When CsNb9S18 in P-6m2 is calculated with DFT-r2SCAN, the volume of the unit cell (Z = 1) is 805.6 Å³.

We ran DFT-PBE on MnAl in Pm-3m (remark: not the ground state) and found that its volume of the unit cell (Z = 1) is 26.29 Å³.

When Zn5S4Se in R3m is calculated with DFT-PBEsol, the volume of the unit cell (hexagonal axes) is 594.5 Å³ and the number of formula units Z is 3.

We ran AM05 on Cu2ScAlO4 in P-3m1 and found that its volume of the unit cell is 90.50 Å³, its number of atoms in the cell is 8 and its volume per atom is 11.31 Å³.

We ran DFT-r2SCAN on Pd7GeP2 in I4/mmm and found that its volume of the unit cell (20 atoms) is 301.0 Å³.

When orthorhombic SiP2 in Pnma is calculated with DFT-r2SCAN, the volume of the unit cell (Z = 8) is 515.8 Å³.

When Rb2TlI3 in P-3m1 is calculated with DFT-r2SCAN, the volume of the unit cell is 290.1 Å³ and the number of atoms in the cell is 6.

We ran DFT-r2SCAN on Au2CuAgIn4Te8 in Amm2 and found that its volume of the unit cell (Z = 2) is 1046 Å³ and its volume per atom is 32.70 Å³.

We ran DFT-PBEsol on Y4Hf3O12 in P-1 and found that its volume of the unit cell (19 atoms) is 244.7 Å³.

When RbN2 in I4/mmm is calculated with DFT-r2SCAN, the volume of the unit cell (6 atoms) is 128.4 Å³.

We ran revTPSS on Ni2Ge in P4/nmm and found that its volume of the unit cell (6 atoms) is 71.40 Å³.

When Mn2P2O7 in P21/c is calculated with DFT-r2SCAN, the volume of the unit cell is 249.5 Å³ and the number of formula units Z is 2.

When Ta2BCl2 in P-3m1 is calculated with r2SCAN+rVV10, the volume of the unit cell is 85.65 Å³, the number of formula units Z is 1 and the volume per atom is 17.13 Å³.

When Sb2O5 in Fdd2 is calculated with DFT-r2SCAN, the volume of the unit cell is 681.5 Å³ and the number of atoms in the cell is 56.

We ran PBE+D3(BJ) on Ga2PSb in P3m1 and found that its volume of the unit cell is 98.11 Å³, its number of formula units Z is 1 and its volume per atom is 24.53 Å³.

We ran DFT-PBEsol on K2CdSnS4 in I-42m and found that its volume of the unit cell is 397.1 Å³ and its number of formula units Z is 2.

When SiS2 in C2 is calculated with PBE+D3, the volume of the unit cell is 615.0 Å³, the number of atoms in the cell is 24 and the volume per atom is 25.63 Å³.

When FrTlO in C2/m is calculated with r2SCAN+rVV10, the volume of the unit cell is 344.6 Å³ and the number of formula units Z is 4.

When HgSnF8 in C2/m is calculated with optB86b-vdW, the volume of the unit cell (20 atoms) is 339.6 Å³ and the volume per atom is 16.98 Å³.

When Li3CuMgBeAl4Se2S8 in P1 is calculated with DFT-r2SCAN, the volume of the unit cell (80 atoms) is 1586 Å³.

We ran DFT-r2SCAN on Nb5GaAs2 in I4/mcm and found that its volume of the unit cell is 529.6 Å³, its number of atoms in the cell is 32 and its volume per atom is 16.55 Å³.

When hexagonal InGaO3 in P63/mmc is calculated with DFT-r2SCAN, the volume of the unit cell (Z = 2) is 115.0 Å³ and the volume per atom is 11.50 Å³.

We ran DFT-HSE06 on LiAgCdGeSe3Te in P1 and found that its volume of the unit cell is 216.0 Å³, its number of atoms in the cell is 8 and its volume per atom is 26.99 Å³.

When AcTaO4 in Cmc21 is calculated with DFT-r2SCAN, the volume of the unit cell is 341.5 Å³, the number of atoms in the cell is 24 and the volume per atom is 14.23 Å³.

When K2Al2As2O7 in R-3m is calculated with DFT-r2SCAN, the volume of the unit cell (hexagonal axes, 39 atoms) is 650.9 Å³.

We ran r2SCAN+D3 on α-Zr in P63/mmc and found that its volume of the unit cell (2 atoms) is 46.16 Å³.

We ran PET-MAD-S 1.6 (machine-learned potential) on Ta3Rh5 in Amm2 and found that its volume of the unit cell (Z = 2) is 241.9 Å³ and its volume per atom is 15.12 Å³.

When MgCdZn2O4 in Amm2 is calculated with PET-OMat-S (machine-learned potential), the volume of the unit cell (16 atoms) is 224.7 Å³.

When CsInTe3 in P21/c is calculated with DFT-PBEsol, the volume of the unit cell is 812.0 Å³ and the number of formula units Z is 4.

We ran vdW-DF-C09 on Ir2CuAl4 in R-3m and found that its volume of the unit cell (hexagonal axes, 21 atoms) is 311.3 Å³.

When CuBS2 in I-42d is calculated with HSE06+D3, the volume of the unit cell (Z = 4) is 218.9 Å³.

We ran r2SCAN+U on V2TcO5 in C2/c and found that its volume of the unit cell (Z = 4) is 343.4 Å³.